Calculated properties

HSE06 gives trigonal CTi2 (space group P-3m1) a cell volume V (Z = 1) of 39.29 Å³ and a volume per atom of 13.10 Å³.
PBEsol predicts that monoclinic Au2Ga5 (space group C2/c) has a cell volume V of 488.5 Å³ and a number of formula units Z of 4.